First-principles data

Rb3NiO2(O2)2 in P-1 was studied in r2SCAN+U, where its mass density equals 3.45 g/cm³ and its formation energy with respect to competing phases equals 33 meV atom⁻¹.

When CdSe (wurtzite, P63mc) is measured, the thermal conductivity is 0.09 W/(cm K) (300 K). zinc-blende CdSe in F-43m (temperature: 300, grain: 50) was studied in Boltzmann equation in PBEsol, where its directionally averaged lattice thermal conductivity κ$_l$ at 300 K from the phonon BTE with PBEsol force constants equals 8.17 W m-1 K-1, its phonon thermal conductivity κ$_{ph}$ in the direction where it is lowest, from the Boltzmann equation with the PBEsol functional at 300 K equals 8.17 W m-1 K-1, its ratio of κ$_{ph}$ in the most conductive direction to that in the least conductive (300 K, Boltzmann equation, PBEsol) equals 1.00, its phonon ⟨Γ/ω⟩ at 300 K (PBEsol, BTE) equals 2.7 %, its relative contribution of phonon coherences to the lattice thermal conductivity at 300 K (BTE, PBEsol) equals 2 % and its κ$_l$,avg (300 K, grain size 50 nm, BTE/PBEsol) equals 2.60 W m-1 K-1.

Within SevenNet-l3i5 (machine-learned potential), MoCo2Al in Fm-3m (-1.5% uniaxial strain along [001]) is found to have an elastic strain energy of -0.504 meV atom⁻¹ and a uniaxial normal stress (compression negative) of 0.808 GPa.

Within DFT-r2SCAN, Rb2PbGeBr6 in Pc is found to have a mean atomic volume of 37.1 Å3/atom.

ordered Si$_{0.5}$Sn$_{0.5}$ in R$\bar{3}$m was studied in revTPSS, where its near-Fermi-level density of states (DOS, window half-width ≈ 0.2 eV) equals 0.261 states/eV per atom and its Fermi-surface average of v$_F$ equals 4.691 10⁵ m/s.

Within DFT-HSE06, K$_2$PoF$_6$ in P$\bar{3}$1m is found to have a theoretical band-gap energy of 6.37 eV.

K$_3$Pt$_5$Ge in Imma was studied in DFT-r2SCAN, where its mass density equals 11.07 g/cm³, its cohesive energy (E$_{coh}$) equals 4.18 eV atom⁻¹ and its D(E$_F$) equals 0.36 per eV per atom.

Within r2SCAN+rVV10, Lu$_2$SnSe$_4$ in Fd$\bar{3}$m is found to have a theoretical band-gap energy of 1.41 eV.